Computed values

Within r²SCAN+rVV10, the (1-12) facet of C2H5CdN3O5S [P-1] (outermost layer O, subsurface HO) is found to have a displacement of surface oxygen atoms away from the middle of the slab of -0.13 Å.
Within r²SCAN+U, Ca2TiNbO6 [P21/m] is found to have a one-dimensional r.m.s. amplitude of vibration of calcium atoms at 298 K of 0.084 Å, a one-dimensional r.m.s. amplitude of vibration of titanium atoms at 298 K of 0.061 Å, a one-dimensional r.m.s. amplitude of vibration of niobium atoms at 298 K of 0.057 Å and a one-dimensional r.m.s. amplitude of vibration of oxygen atoms at 298 K of 0.080 Å.
Within r2SCAN meta-GGA, Mg6CdZnO8 [P4/mmm] (600 K) is found to have a median heat-carrier MFP of 26 nm, a κ-weighted median phonon speed of 4.5 km s⁻¹ and a median τ of heat-carrying phonons of 6.9 ps.
Within r2SCAN meta-GGA, Mg2Ir6B [Fm-3m] is found to have a principal component of the electric field gradient at the magnesium site of 0.00 ×10²¹ V/m² and a principal component of the electric field gradient at the boron site of 0.00 ×10²¹ V/m².
Within r2SCAN meta-GGA, SrPt2AlSn [P4/nmm] is found to have an interband contribution to ε2 at 3 eV of 6.8 and an interband contribution to ε2 at 5 eV of 6.3.
A random solid solution of LuV0.25As0.75O4 [I41/amd] was studied in HSE06 hybrid DFT, where its calculated energy gap equals 5.24 eV.
Within HSE06 hybrid DFT, MoPt2-type VPt2 (ε_biax = -2.25% in the (010) plane, all other strains zero) is found to have a calculated energy gap of 0.00 eV.
ZrAu2Zn2 [Cmcm] was studied in r2SCAN meta-GGA, where its elastic stiffness constant C44 equals 40.6 GPa, its elastic stiffness constant C55 equals 17.0 GPa and its elastic stiffness constant C66 equals 63.0 GPa.
Ba6MgZn [I4/mmm] was studied in r2SCAN meta-GGA, where its density of states at the Fermi energy equals 0.87 per eV per atom.
KGeSb [R3m] (temperature: 300, bands: hse06, carriers: electrons, doping: 19) was studied in AMSET without the carriers' screening of phonons (r²SCAN's bands fitted to HSE06's, with spin-orbit coupling), where its thermoelectric power from AMSET for 10¹⁹ electrons/cm³ at 300 K equals -296 uV/K, its maximum n-type power factor at 300 K (AMSET) equals 38.5 μW/(cm K²), its peak n-type thermoelectric power factor S²σ at 300 K along the most favorable axis, from AMSET equals 48.9 μW/(cm K²), its n-type power factor anisotropy at 300 K (AMSET, best-axis peak over worst-axis value at the same doping) equals 2.8 and its peak dimensionless figure of merit for electron carriers at 300 K with an assumed phonon thermal conductivity κph equals 0.74.
MnPtGe [P-6m2] was studied in r2SCAN meta-GGA, where its dNN(Pt–Ge) equals 2.47 Å and its dNN(Mn–Pt) equals 2.87 Å.
Within HSE06 + spin-orbit coupling, n-type conduction in SrMgSn [Pnma] is found to have a 600 K Seebeck coefficient when doped to 1e+18 carriers per cubic centimeter of -45 uV/K, a 600 K Seebeck coefficient when doped to 1e+19 carriers per cubic centimeter of -64 uV/K, a 600 K Seebeck coefficient when doped to 1e+20 carriers per cubic centimeter of -142 uV/K and a 600 K Seebeck coefficient when doped to 1e+21 carriers per cubic centimeter of -72 uV/K.
Within r²SCAN+rVV10, Rb3LiPa2S6 [C2/m] is found to have a S 3p-band center vs. VBM (occupied states) of -3.35 eV.
Zn(OH)F [Pnma] was studied in r2SCAN meta-GGA, where its Fröhlich polaron constant α of conduction electrons equals 2.43, its electron polaron stabilization energy equals 140 meV, its polaron mass for electrons equals 0.66 m₀, its hole Fröhlich parameter αh equals 6.00 and its average longitudinal optical (LO) phonon energy equals 56 meV.
Y3FeZn2 [P4/mmm] was studied in PET-OMat-S (machine-learned potential), where its VRH shear modulus G equals 17.80 GPa, its Hill Young's modulus EH equals 47.17 GPa, its second-order elastic constant C11 equals 76.64 GPa, its second-order elastic constant C12 equals 23.58 GPa, its second-order elastic constant C13 equals 32.46 GPa and its second-order elastic constant C33 equals 74.90 GPa.
Within HSE06+BSE, ilmenite-type NaNbO3 [R-3] (+1% biaxial strain in the (0001) plane) is found to have a ground-state direct-exciton binding energy of 1.265 eV, an energy of the lowest optically active exciton of 4.473 eV and a n(589 nm) with excitonic effects of 2.121.
Within r2SCAN meta-GGA, Na2Pb3ZrS6 [C2/m] is found to have an energy above the convex hull of 29 meV atom⁻¹, a cohesion energy of 4.00 eV/atom, a calculated density of 5.48 g/cm^3 and a heat of formation with spin-orbit effects included of -1.100 eV/atom.
KCoTc2O8 [P-3] was studied in r²SCAN+U, where its saturation magnetization equals 0.12 T and its spin polarization ratio at the Fermi level equals -100 %.
Within r2SCAN meta-GGA, TiTaRhPt [I-4m2] is found to have a principal component of the electric field gradient at the titanium site of -0.69 ×10²¹ V/m², an asymmetry parameter of the electric field gradient at Ti of 0.00, an absolute value of the nuclear quadrupole coupling constant of titanium of 4.12 MHz, a highest nuclear quadrupole resonance frequency of titanium of 0.884 MHz and an asymmetry parameter of the electric field gradient at Ta of 0.00.
Within r2SCAN meta-GGA, Sr4GaTaO8 [Cmmm] (300 K) is found to have an ω at 50% κph accumulation (100 nm grains) of 112 cm⁻¹ and an ω at 90% κph accumulation (100 nm grains) of 358 cm⁻¹.
Within HSE06 hybrid DFT, MgZnSi2Sb4 [I-4] is found to have a calculated energy gap of 1.13 eV.
Within r²SCAN+rVV10 with HSE06 band edges, Te vacancy in wurtzite CdTe [P63mc] is found to have a transition level ε(+2/0) measured from the VBM of 0.76 eV and a transition level ε(+2/0) measured down from the CBM of 0.86 eV.
Within r²SCAN+rVV10 with HSE06 band edges, Na on Cs's site in CsNaTe [P4/nmm] (in the growth that favours it most) is found to have a charge-state +2 formation energy (EF at the VB maximum) of 1.09 eV, a charge-state +1 formation energy (EF at the VB maximum) of 0.31 eV, a charge-state 0 formation energy (EF at the VB maximum) of 0.53 eV, a charge-state -1 formation energy (EF at the VB maximum) of 3.62 eV and a charge-state -2 formation energy (EF at the VB maximum) of 7.12 eV.
RbMn2Ti2O7 [Imm2] was studied in r²SCAN+U, where its density of states at the Fermi energy equals 0.088 per eV per atom.